First-principles data

DFT (r2SCAN) predicts that Zn5PdSr2 (Cmcm) has a formation energy relative to the convex hull of 50 meV per atom, an E_coh of 2.21 eV per atom, a DOS at the Fermi level of 0.47 per eV per atom, a bare electronic specific heat coefficient γ of 8.96 mJ/(mol K²) and a ρ_calc of 5.98 g/cm³.